Simulation summary

Formula	Symmetry	experiment	Theory	Formation energy from the elements [eV atom⁻¹]
LiICl$_{6}$	C2/m	-	r2SCAN+rVV10	-0.7
Rh$_{5}$Sn$_{3}$	Pbam	-	r2SCAN	-0.4
SrNi$_{2}$RuGa$_{4}$	R-3m	-	r2SCAN	-0.4
Th$_{2}$Se$_{5}$	Pbcn	-	r2SCAN	-1.8
Sm2EuBeO5	P21/c	-	r2SCAN	-3.4
RbNiF$_{6}$	R-3m	-	LDA	-2.1
NbNi$_{2}$TeSe$_{2}$	P2$_{1}$/m	-	r2SCAN+rVV10	-0.5
LaTaSbO6	P312	-	vdW-DF-cx	-2.7
BaPtAlSn2	Imm2	-	PBEsol	-0.7
HfZrNi3	Cmc21	-	r2SCAN+rVV10	-0.4
Y$_{5}$Fe	C2/m	-	r2SCAN	0.1
ScFe4Ga4Al4	I4/mmm	-	r2SCAN	-0.3
In6Sn5	C2/m	-	r2SCAN	0.1
Pd$_{3}$AuSn	Cmcm	-	r2SCAN	-0.3
Li$_{3}$LaBi$_{2}$	P-3m1	-	r2SCAN	-0.9
triuranium silicide (U$_{3}$Si)	I4/mcm	formation enthalpy = -22 kcal/mol (298 K)	optB86b-vdW	-0.2